DFT results

Within PBE, Sc3Al2N5 (Immm) is found to have a unit cell volume of 206.6 Å³ and a number of formula units Z of 2. Lu3ZrO (Pm-3m) was studied in LDA, where its unit cell volume (Z = 1) equals 97.08 Å³. Within r2SCAN, K2Li2TiS4 (P1) is found to have a unit cell volume (Z = 2) of 433.1 Å³ and a volume per atom of 24.06 Å³. Within PBEsol, Pb4CaTe5 (I4/mmm) is found to have a unit cell volume (Z = 2) of 662.2 Å³ and a volume per atom of 33.11 Å³. Within r2SCAN+D3(BJ), CuAu-ordered CuInS2 (P-4m2) is found to have a unit cell volume (Z = 1) of 83.79 Å³. Zr3SSe5 (Cm) was studied in r2SCAN+D3(BJ), where its unit cell volume equals 451.6 Å³, its number of formula units Z equals 2 and its volume per atom equals 25.09 Å³. KIrSi (P4/nmm) was studied in r2SCAN+rVV10, where its unit cell volume (6 atoms) equals 138.3 Å³ and its volume per atom equals 23.05 Å³. Mn5Ni (P-62m) was studied in PBEsol, where its unit cell volume equals 61.58 Å³, its number of formula units Z equals 1 and its volume per atom equals 10.26 Å³.